Simulation summary

[PET-MAD-S 1.6 (machine-learned potential)] ZrS2 (space group I41/amd): cell volume V = 287.5 Å³, number of formula units Z = 4
[r2SCAN] LiCrVF6 (space group R3, no. 146): conventional cell volume (hexagonal axes, 27 atoms) = 308.9 Å³
[r2SCAN] In3GaAl3N7 (space group R3m, no. 160): unit cell volume (hexagonal axes) = 534.3 Å³, number of atoms in the cell = 42, volume per atom = 12.72 Å³
[PBEsol] Rb2PbGe2Te4 (space group C2/m, no. 12): cell volume V (18 atoms) = 610.4 Å³
[HSE06+D3] Cs3KW2S8 (space group C2/c, no. 15): unit cell volume = 1787 Å³, number of formula units Z = 4, volume per atom = 31.91 Å³
[r²SCAN+U] Au2AlCrO4 (space group P-3m1, no. 164): cell volume (Z = 1) = 92.48 Å³, volume per atom = 11.56 Å³
[r2SCAN] BaSr2Mg3O6 (space group C2): unit cell volume = 379.9 Å³, number of formula units Z = 2
[PET-OMAD-S (machine-learned potential)] CSi3 (space group R3m, no. 160): unit cell volume (hexagonal axes) = 174.4 Å³, number of formula units Z = 3
[r2SCAN] Ag2BeGeSe4 (space group I-4, no. 82): unit cell volume (16 atoms) = 368.3 Å³, volume per atom = 23.02 Å³
[PBE+D3(BJ)] V2TaAsS6 (space group Cm, no. 8): unit cell volume (20 atoms) = 372.5 Å³
[r2SCAN] Sm4Sc22Au7 (space group R-3, no. 148): unit cell volume (hexagonal axes, 198 atoms) = 4637 Å³, volume per atom = 23.42 Å³
[r²SCAN+D3] XeCl2 (space group I4/mmm, no. 139): unit cell volume = 260.6 Å³, number of atoms in the cell = 6, volume per atom = 43.43 Å³
[PBEsol] BaSrZr2O6 (space group P4/mmm): unit cell volume = 143.8 Å³, number of formula units Z = 1
[PBE+D3(BJ)] Rb2FCl (space group Pma2, no. 28): volume of the conventional unit cell (8 atoms) = 253.9 Å³, volume per atom = 31.73 Å³
[r2SCAN] LiYAc2S5 (space group Cmc2_1, no. 36): volume of the conventional unit cell (36 atoms) = 863.3 Å³
[LDA] MgLi2SiS4 (space group Aem2, no. 39): cell volume V = 623.6 Å³, number of atoms in the cell = 32